First-principles data

With r2SCAN+U, we obtain for ZnFe₂F₆ (zinc iron fluoride) (P2₁/c, no. 14) an energy above hull of 48 meV/atom and a density of 4.23 g/cm³.
With r²SCAN, we obtain for Ca₃Cr₂H₁₂ (calcium chromium hydride) (P3̄m1, no. 164) an energy above hull of 35 meV/atom, a cohesive energy of 2.80 eV/atom and a density of 2.23 g/cm³.
Calculations on Tl₂YbP₂S₇ (C2/m, no. 12) with r2SCAN+rVV10 yield an energy above hull of 0.0 meV/atom, a cohesive energy of 3.77 eV/atom, a density of 4.89 g/cm³ and a formation energy with spin-orbit coupling of -0.782 eV/atom.
Calculations on ZrRuTe (zirconium ruthenium telluride) (F4̄3m, no. 216) with r²SCAN yield an energy above hull of 0.0 meV/atom, a cohesive energy of 5.58 eV/atom, a density of 8.53 g/cm³ and a formation energy with spin-orbit coupling of -0.816 eV/atom.
Calculations on YAuS2 (P63/mmc) with r2SCAN+rVV10 yield an energy above hull of 79 meV/atom, a cohesive energy of 5.04 eV/atom, a density of 5.53 g/cm³ and a formation energy with spin-orbit coupling of -1.447 eV/atom.
With r2SCAN+rVV10, we obtain for HgPuI₃ (mercury plutonium iodide) (P1̄, no. 2) an energy above hull of 109 meV/atom, a cohesive energy of 2.78 eV/atom, a density of 5.85 g/cm³ and a formation energy with spin-orbit coupling of -0.975 eV/atom.
With r2SCAN+rVV10, we obtain for C₁₃H₉CuN₃O₃S₂ (P1̄, no. 2) an energy above hull of 279 meV/atom, a cohesive energy of 5.11 eV/atom and a density of 1.91 g/cm³.
With r2SCAN+rVV10, we obtain for Sr2ErPaBi4 (P2/m) (remark: 4f levels left out) an energy above hull of 6 meV/atom, a density of 8.49 g/cm³ and a formation energy with spin-orbit coupling of -0.889 eV/atom.
Calculations on Tl3O(OH) (C2/m) with r2SCAN+rVV10 yield an energy above hull of 62 meV/atom, a cohesive energy of 3.24 eV/atom, a density of 8.67 g/cm³ and a formation energy with spin-orbit coupling of -0.665 eV/atom.
Calculations on Dy₃GaS₆ (dysprosium gallium sulfide) (Cmc2₁, no. 36) with r²SCAN (remark: 4f levels left out) yield an energy above hull of 0.0 meV/atom and a density of 5.47 g/cm³. As measured, Dy3GaS6 (Cmc21) has a density of 5.58 g/cm³ (orthorhombic, X-ray density).
With r²SCAN, we obtain for CaAlTaO5 (P21/c) an energy above hull of 7 meV/atom, a cohesive energy of 6.80 eV/atom, a density of 5.41 g/cm³, a formation energy with spin-orbit coupling of -3.317 eV/atom and a cohesive energy with spin-orbit coupling of 6.74 eV/atom.
Calculations on C₁₄H₄Br₁₀ (P1̄, no. 2) with r2SCAN+rVV10 yield an energy above hull of 210 meV/atom, a cohesive energy of 4.58 eV/atom and a density of 3.39 g/cm³.
Calculations on C₂₄H₂₂K₂O₁₂P₄ (P1̄, no. 2) with r2SCAN+rVV10 yield an energy above hull of 110 meV/atom, a cohesive energy of 5.16 eV/atom and a density of 1.81 g/cm³.
Calculations on CsHfPS₅ (P1̄, no. 2) with r2SCAN+rVV10 yield an energy above hull of 0.0 meV/atom, a cohesive energy of 4.52 eV/atom, a density of 3.83 g/cm³ and a formation energy with spin-orbit coupling of -1.217 eV/atom.
With r²SCAN, we obtain for Mn₃S₄ (manganese sulfide) (P1̄, no. 2) an energy above hull of 21 meV/atom, a cohesive energy of 4.03 eV/atom and a density of 3.80 g/cm³.
Calculations on Rb₂LiScF₆ (rubidium lithium scandium fluoride) (Fm3̄m, no. 225) with r²SCAN yield an energy above hull of 0.0 meV/atom, a cohesive energy of 4.84 eV/atom and a density of 3.90 g/cm³.
With r2SCAN+U+rVV10, we obtain for NaIn₂CrCl₆ (sodium indium chromium chloride) (P2₁/c, no. 14) an energy above hull of 28 meV/atom and a density of 3.47 g/cm³.
Calculations on KYCuBr5 (C2/c) with r2SCAN+rVV10 yield an energy above hull of 52 meV/atom, a cohesive energy of 3.73 eV/atom and a density of 3.89 g/cm³.
With r2SCAN+rVV10, we obtain for Ba2TbInS5 (Cmc21) (remark: 4f levels left out) an energy above hull of 5 meV/atom and a density of 4.92 g/cm³.
With r²SCAN, we obtain for orthorhombic Gd₂TiO₅ an energy above hull of 46 meV/atom, a cohesive energy of 6.99 eV/atom and a density of 6.85 g/cm³.
Calculations on Ca₃Ti₂Si₄O₁₄ (C2/c, no. 15) with r2SCAN+U yield an energy above hull of 54 meV/atom and a density of 3.34 g/cm³.
With r²SCAN, we obtain for TlSc2PuO8 (Cmmm) an energy above hull of 80 meV/atom, a cohesive energy of 5.60 eV/atom, a density of 7.06 g/cm³ and a formation energy with spin-orbit coupling of -2.636 eV/atom.
With r²SCAN, we obtain for Li₂CeO₃ (lithium cerium oxide) (Cmmm, no. 65) an energy above hull of 35 meV/atom, a cohesive energy of 5.42 eV/atom and a density of 4.45 g/cm³.
Calculations on NiFe₃V₂(PO₄)₆ (P1, no. 1) with r2SCAN+U yield an energy above hull of 79 meV/atom and a density of 3.54 g/cm³.